- Ba2YPdO6 in Fm-3m: DFT-r2SCAN average spin moment per Pd atom including induced moments 1 Bohr magnetons
- CaAgFeF6 in P42nm: r2SCAN+U average spin moment per Fe atom including induced moments 5 Bohr magnetons
- CuAlCr4S8 in F-43m, #216: DFT-r2SCAN average spin moment per Cr atom including induced moments 3 Bohr magnetons
- NaAg2IrCl8 in P2/m: DFT-r2SCAN average spin moment per Ag atom including induced moments 0.59 Bohr magnetons, average spin moment per Ir atom including induced moments 0.67 Bohr magnetons
- Cu3Mg(OH)6Cl2 in P-3m1, #164: r2SCAN+U+rVV10 average spin moment per Cu atom including induced moments 1 Bohr magnetons
- (NH4)2NaCrF6 in Fm-3m: r2SCAN+U average spin moment per Cr atom including induced moments 3 Bohr magnetons
- KPbCrF6 in P-31c, #163: r2SCAN+U average spin moment per Cr atom including induced moments 3 Bohr magnetons
- Rb3NiO3 in Cmcm, #63: r2SCAN+U (remark: Some of its fitted couplings may be false, so none of these values can be relied on) average spin moment per Ni atom including induced moments 3 Bohr magnetons